Calculated properties

crystal; space group; functional; result
tetragonal ZrRuPdGa; I-4m2; DFT-r2SCAN; "interband ε2 (3 eV) 19; interband ε2 (5 eV) 15"
cubic BaPtGe; P213; DFT-r2SCAN; "interband ε2 (3 eV) 11; interband ε2 (5 eV) 5.7"
tetragonal Ca2Ni3AlP4; P-4m2; DFT-r2SCAN; "interband ε2 (0.5 eV) 58; interband ε2 (0.75 eV) 29; interband ε2 (1 eV) 15; interband ε2 (1.25 eV) 9.4; interband ε2 (1.5 eV) 8.0; interband ε2 (2 eV) 10"
PrAuAl; Pnma; DFT-r2SCAN; "interband ε2 (3 eV) 9.6; interband ε2 (5 eV) 7.7"
rhombohedral SrPd12P6; R-3m; DFT-r2SCAN; "interband ε2 (3 eV) 8.7; interband ε2 (5 eV) 7.3"
tetragonal Sr2RhPdN; P4/mmm; DFT-r2SCAN; "interband ε2 (0.5 eV) 26; interband ε2 (0.75 eV) 25; interband ε2 (1 eV) 22; interband ε2 (1.25 eV) 15; interband ε2 (1.5 eV) 12; interband ε2 (2 eV) 13"
Ag5ZnAl; Cmcm; DFT-r2SCAN; "interband ε2 (3 eV) 6.8; interband ε2 (5 eV) 3.3"
hexagonal Zr6AlSb2; P-62m; DFT-r2SCAN; "interband ε2 (0.5 eV) 32; interband ε2 (0.75 eV) 35; interband ε2 (1 eV) 32; interband ε2 (1.25 eV) 36; interband ε2 (1.5 eV) 35; interband ε2 (2 eV) 19"
hexagonal La2ZnSi3; P-6m2; DFT-r2SCAN; "interband ε2 (0.5 eV) 84; interband ε2 (0.75 eV) 53; interband ε2 (1 eV) 28; interband ε2 (1.25 eV) 24; interband ε2 (1.5 eV) 20; interband ε2 (2 eV) 19"
tetragonal AcRu2Si2; I4/mmm; DFT-r2SCAN; "interband ε2 (3 eV) 9.6; interband ε2 (5 eV) 11"
rhombohedral LaNiCuZn; R3m; DFT-r2SCAN; "interband ε2 (0.5 eV) 61; interband ε2 (0.75 eV) 37; interband ε2 (1 eV) 33; interband ε2 (1.25 eV) 21; interband ε2 (1.5 eV) 24; interband ε2 (2 eV) 16"
monoclinic Ti2NiSb; P21/m; DFT-r2SCAN; "interband ε2 (0.5 eV) 74; interband ε2 (0.75 eV) 40; interband ε2 (1 eV) 28; interband ε2 (1.25 eV) 22; interband ε2 (1.5 eV) 22; interband ε2 (2 eV) 21"